First-principles data

compound, symmetry, theory, size of the spin moment per plutonium atom with spin-orbit interaction included [Bohr magnetons]
Cs4PuS4, I-42m, r2SCAN+rVV10, 3.76